Calculations on CsInCl4 (I41/a) with DFT-HSE06 yield a computed min. direct gap of 5.28 eV and a computed energy gap including spin-orbit interaction of 5.26 eV.
With HSE03, we obtain for CoNiAs (F4̄3m) a computed band gap of 0.0 eV.
Calculations on V_O–V_Hf in monoclinic hafnia with PBE0 (remark: v_Hf–v_O(-4) may not be converged; v_Hf(-4) may not be converged) yield a binding energy of the complex (positive = bound) for V_Hf′′′′ + V_O× → (V_Hf–V_O)′′′′ of 0.32 eV.
Calculations on magnesium indium telluride (MgIn₂Te₄) (I4̄) with r2SCAN+rVV10 yield an average partial charge on magnesium by Bader partitioning of 1.59 e, an average partial charge on indium by Bader partitioning of 0.82 e and an average partial charge on tellurium by Bader partitioning of -0.81 e.
With DFT-r2SCAN, we obtain for Cd2HgZnS4 (P3m1) (remark: without LO-TO splitting) a highest Γ-point phonon frequency of 324 cm-1.
With PET-MAD-S 1.6 (machine-learned potential), we obtain for MgCd2Hg2Te5 (I-4m2) a lowest zone-center optical phonon frequency (negative if imaginary) of 17.10 cm-1.
With DFT-r2SCAN, we obtain for LiMgSc₅V₂N₈ (P2/m) a modulus of rigidity (G) of 147 GPa and a Young's modulus (Y) of 352 GPa.
With r2SCAN and HSE06, we obtain for Pd(BF₄)F (P4/n) a frequency of the strongest IR mode of 1016 cm-1, a maximum IR mode intensity of 1947 km/mol, a total IR intensity of 3184 km/mol and a highest polar longitudinal optical phonon frequency of 1140 cm-1.
With r2SCAN+rVV10, we obtain for CrSeCl (Pmmn) a modulus of rigidity (G) of 26 GPa and a Young's modulus (Y) of 63 GPa.
With DFT-r2SCAN, we obtain for LiTcF₆ (Fm3̄m) (remark: without LO-TO splitting) a highest Γ-point phonon frequency of 693 cm-1.
Calculations on RaAg₂Au₄ (Pmn2₁) with DFT-r2SCAN yield a mass density of 13.03 g cm⁻³, a formation energy with respect to competing phases of 34 meV/atom, a cohesive energy per atom of 3.32 eV per atom and a total density of states (TDOS) at EF of 0.28 per eV per atom.
Calculations on titanium disilicide (001) (Cmcm) deposited on tetragonal SrZnF₄ (101) with r2SCAN+rVV10 (remark: this method failed a lab check: work of separation) yield a separation work of 1.15 J/m2.